Ru3NiP4 [Pm]; r2SCAN meta-GGA; elastic stiffness C46 5.3 GPa
Pt5PdMg6 [Cmmm]; r2SCAN meta-GGA; E_f -0.9 eV/atom
Mg3Sn3Se2Te4 [C2/m]; MACE-MPA-0 (machine-learned potential); E_f -0.6 eV/atom
Ga6Fe6Hf [Immm]; r2SCAN meta-GGA; atomic volume 14 Å³ per atom
PaPtRbS3 [Cmcm]; r²SCAN+rVV10 shifted to the HSE06 gap; theoretical optical absorption onset relative to Eg 0.21 eV; photon energy at which the direct absorption coefficient reaches 10 μm⁻¹ 2.11 eV; direct absorption coefficient at 589 nm 8.9 per μm; ideal solar conversion efficiency of a 0.5 micron thick PV cell without phonon-assisted absorption 25.6 %
TiHfMnO6 [P42nm]; r²SCAN+U; electron eff. mass (ab plane) 1.8 m_0; electron effective mass along [001] 1.4 m_0
MgSn(BO3)2 [R-3], (10-14) surface, ending in 2 O over MgSnB2O2, from the bulk band edges; r2SCAN meta-GGA; conduction band minimum below the vacuum level 3.5 eV
Er3Al2 [P42/mnm]; r2SCAN meta-GGA; total magnetic moment without the 4f contribution 0.00 μB per formula unit